[hybrid DFT (HSE06)] MnSiTe3 [R-3]: calculated VBM–CBM gap = 0.00 eV
[r2SCAN+rVV10] CsSCN [Pnma], (001) surface: surface energy γ = 0.21 J/m^2
[DFT (PBEsol)] GaB₅P₆ [P3m1], -1.5% (101̄0) biaxial strain: density of electronic states g(E) within roughly 0.4 eV on either side of the Fermi level = 0.097 states/eV per atom, strain energy per atom = 6.834 meV atom⁻¹, mean in-plane stress σ_∥ (positive = tensile) = -5.919 GPa
[r2SCAN with HSE06 band edges] AgCd₂GaS₄ [Pmn2₁], vacancy on the Cd sublattice, at the chemical potential limit most favorable to the defect (remark: further charges may be stable): defect formation energy at the valence band maximum (q = +4) = 1.90 eV, defect formation energy at the valence band maximum (q = +2) = 1.44 eV, defect formation energy at the valence band maximum (q = +1) = 2.08 eV, defect formation energy at the valence band maximum (q = -1) = 2.81 eV, defect formation energy at the valence band maximum (q = -2) = 3.85 eV
[DFT (r2SCAN)] V₆WMo₅ [Immm]: atomic volume = 14.3 Å³/atom
[DFT (r2SCAN)] Li6RuN4 [P42/nmc]: energy above the hull (EAH) = 0.0 meV atom⁻¹, cohesive energy E_c = 3.67 eV per atom, theoretical density = 3.11 g/cm³
[DFT (PBEsol)] MgHfSiO₅ [C2/c] (remark: doubtful): orientationally averaged effective hole mass (harmonic average) = 3.068 m_e
[PBEsol+SOC] NaTaO3 [Pm-3m], on the lattice of NaUO3 (remark: doubtful): orientationally averaged effective hole mass (harmonic average) = 1.966 m_e
[DFT (r2SCAN)] Ca₃PtAl₃Ge₂ [P6̄2m]: (1/ρ)(dρ/dT) at 300 K = 0.38 % per K, resistivity ρ at T = 77 K = 3.7 μΩ-cm, electrical resistivity ρ at 300 K of a 8 nm wire oriented along the most favourable of the three axes = 53 μΩ-cm, electronic mean free path λ at T = 300 K weighted by contribution to the current = 10 nm, Drude relaxation time at 300 K = 15 fs, Wiedemann–Franz estimate of κ_e at T = 300 K = 24 W/(m·K)
[GW (G0W0@r2SCAN)] Nd(OH)2Cl [P21/m] (remark: 4f levels left out): calculated VBM–CBM gap = 7.91 eV
[r2SCAN+rVV10 with HSE06 band edges] AgInTe2 [I-42d], Ag on In's site, in the growth that favours it most: defect formation energy at the valence band maximum (q = 0) = 1.30 eV, defect formation energy at the valence band maximum (q = -1) = 1.42 eV, defect formation energy at the valence band maximum (q = -2) = 1.86 eV
[hybrid DFT (HSE06)] RbKTeSe₄ [Cm]: calculated VBM–CBM gap = 1.58 eV